1. MgMnSe2 (Pmma, orthorhombic): r²SCAN net moment per formula unit 0.00 μB
2. KAsF6 (R-3, rhombohedral): r²SCAN+rVV10 net moment per formula unit 0.00 μB